Computed values

| Compound | Symmetry | Method | Result |
|---|---|---|---|
| Ba3Sn2As4 | No. 14 | r2SCAN+rVV10 | hole band mass in a direction inclined at 17° to [100] 0.91 m_e; hole mass along the b-axis 1.3 m_e; hole effective mass at 17° from the c* axis 1.9 m_e |
| ordered NaSn0.5Ge0.5Cl3 | No. 146 | r2SCAN+rVV10 | effective mass of holes in the a–b plane 1.4 m_e; hole effective mass along the c axis 2.4 m_e |
| Mn2O3Br | Pnma | r2SCAN+U | hole effective mass along a 1.4 m_e; hole mass along the b-axis 2.4 m_e |
| Ce4B4I5 | No. 12 | r2SCAN+rVV10 | hole mass along the b-axis 0.096 m_e; hole effective mass along the c axis 4.1 m_e |
| KMo2O6F | No. 15 | DFT-r2SCAN | hole effective mass at 26° from the c* axis 5.0 m_e; hole mass along the b-axis 5.8 m_e; hole mass m_h at 5 degrees from [10−1] 17 m_e |
| Mg3Sn2O7 | No. 36 | DFT-r2SCAN | hole effective mass along the c axis 3.9 m_e; hole mass along the b-axis 11 m_e; hole effective mass along a 13 m_e |
| C14H9IN4O2 | No. 4 | r2SCAN+rVV10 | hole mass along the b-axis 1.2 m_e; hole mass m_h at 9 degrees from [10−1] 4.3 m_e; hole mass m_h at 28 degrees from [101] 7.6 m_e |
| Li3Mn2O5 | No. 2 | r2SCAN+U | hole effective mass at 11° from the b axis 7.1 m_e; hole effective mass at 19° from the c* axis 16 m_e; hole mass m_h at 28 degrees from [10−1] 33 m_e |